DFT results

When α-Ta(110) on an orthorhombic IrGe(101) substrate is calculated with r2SCAN+rVV10, the work of separation (WoS) is 4.75 J m⁻², the shortest interatomic distance across the interface is 2.55 Å and the work function difference (Ta minus IrGe) is -0.0343 eV. We ran r2SCAN+rVV10 on I4/mmm Pa(110) on P63/mmc MoS2(0001) (remark: this method failed a lab check: work of separation) and found that its work of separation (WoS) is 1.76 J m⁻². When tetragonal TiAl(101) on a monoclinic Ta$_{2}$O$_{5}$(100) substrate is calculated with r2SCAN+rVV10 (remark: this method failed a lab check: work of separation), the work of separation (WoS) is 2.20 J m⁻². When hexagonal Re(0001) on a cubic BAs(110) substrate is calculated with r2SCAN+rVV10 (remark: this method failed a lab check: work of separation), the work of separation (WoS) is 3.02 J m⁻². We ran r2SCAN+rVV10 on hexagonal Ta$_{4}$AlC$_{3}$(0001) on a tetragonal RbAgO(110) substrate (remark: this method failed a lab check: work of separation) and found that its work of separation (WoS) is 2.91 J m⁻². We ran r2SCAN+rVV10 on zircon-type GdVO$_{4}$(110) on a tetragonal MgSiAs$_{2}$(100) substrate and found that its work of separation (WoS) is 0.81 J m⁻², its shortest interatomic distance across the interface is 1.72 Å and its interface dipole is -0.28 eV. We ran r2SCAN+rVV10 on Pnma Ca2Si(100) on C2/m CuNbO3(110) and found that its work of separation (WoS) is 1.52 J m⁻², its shortest interatomic distance across the interface is 2.22 Å and its interface dipole is -2.74 eV. When cubic BaO(100) on a cubic AlAs(110) substrate is calculated with r2SCAN+rVV10, the work of separation (WoS) is 0.976 J m⁻², the shortest interatomic distance across the interface is 1.77 Å and the interface dipole is -3.07 eV. We ran r2SCAN+rVV10 on orthorhombic GeSe(001) on a monoclinic Y$_{2}$MoO$_{6}$(100) substrate and found that its work of separation (WoS) is 0.50 J m⁻², its shortest interatomic distance across the interface is 1.95 Å and its interface dipole is 0.55 eV. When hexagonal GaN(11$\bar{2}$0) on an orthorhombic P(010) substrate is calculated with r2SCAN+rVV10, the work of separation (WoS) is 0.47 J m⁻², the shortest interatomic distance across the interface is 2.74 Å and the interface dipole is 0.37 eV. We ran r2SCAN+rVV10 on fluorite-type PtIn$_{2}$(111) on an InSe(0001) [P$\bar{6}$m2] substrate (remark: this method failed a lab check: work of separation) and found that its work of separation (WoS) is 0.40 J m⁻². When P-31m Ta2N(11-2-1) on Cmcm SnSe(111) is calculated with r2SCAN+rVV10 (remark: this method failed a lab check: work of separation), the work of separation (WoS) is 2.01 J m⁻². When Ibam SiSe2(010) on Pnma SrZrO3(010) is calculated with r2SCAN+rVV10, the work of separation (WoS) is 0.376 J m⁻², the shortest interatomic distance across the interface is 3.10 Å and the interface dipole is -0.714 eV. We ran r2SCAN+rVV10 on cubic Ca(100) on a tetragonal ThOS(001) substrate (remark: this method failed a lab check: work of separation) and found that its work of separation (WoS) is 1.13 J m⁻². We ran r2SCAN+rVV10 on orthorhombic LiC(101) on a cubic Ge(110) substrate and found that its work of separation (WoS) is 0.589 J m⁻², its shortest interatomic distance across the interface is 1.99 Å and its interface dipole is -1.31 eV. We ran r2SCAN+rVV10 on cubic LaH$_{2}$(111) on a hexagonal Ti(0001) substrate and found that its work of separation (WoS) is 2.33 J m⁻², its shortest interatomic distance across the interface is 1.99 Å and its work function difference (LaH$_{2}$ minus Ti) is -2.09 eV. We ran r2SCAN+rVV10 on tetragonal MnAl(001) on a cubic CoAl$_{2}$O$_{4}$(110) substrate, lattice match 2 (remark: this method failed a lab check: work of separation) and found that its work of separation (WoS) is 1.66 J m⁻². When fluorite-type DyH$_{2}$(110) on a cubic ZnS(110) substrate is calculated with r2SCAN+rVV10 (remark: this method failed a lab check: work of separation), the work of separation (WoS) is 1.57 J m⁻². When MoSi2-type OsAl$_{2}$(101) on a tetragonal HfO$_{2}$(100) substrate, lattice match 2 is calculated with r2SCAN+rVV10, the work of separation (WoS) is 2.15 J m⁻², the shortest interatomic distance across the interface is 1.79 Å and the interface dipole is 1.32 eV. We ran r2SCAN+rVV10 on tetragonal AlInP$_{2}$(100) [zincblende (110)] on a tetragonal AlGaAs$_{2}$(112) [zincblende (110)] substrate, lattice match 4 and found that its interfacial separation energy per unit area is 2.05 J m⁻², its shortest interatomic distance across the interface is 2.36 Å and its interface dipole is 0.05 eV. We ran r2SCAN+rVV10 on hexagonal AuSn(10$\bar{1}$1) on a cubic RuSi(100) substrate (remark: this method failed a lab check: work of separation) and found that its work of separation (WoS) is 2.41 J m⁻². When marcasite-type CuSe$_{2}$(101) on a tetragonal CdZnTe$_{2}$(001) [zincblende (100)] substrate is calculated with r2SCAN+rVV10 (remark: this method failed a lab check: work of separation), the work of separation (WoS) is 0.48 J m⁻². We ran r2SCAN+rVV10 on P63/mmc NbSe2(0001) on P4/nmm Ta2Se(001) and found that its work of separation (WoS) is 0.556 J m⁻², its shortest interatomic distance across the interface is 3.27 Å and its work function difference (NbSe$_{2}$ minus Ta$_{2}$Se) is 2.03 eV. When tetragonal W$_{5}$Si$_{3}$(101) on a CrB-type TaB(010) substrate is calculated with r2SCAN+rVV10, the work of separation (WoS) is 6.40 J m⁻², the shortest interatomic distance across the interface is 2.33 Å and the work function difference (W$_{5}$Si$_{3}$ minus TaB) is -0.08 eV.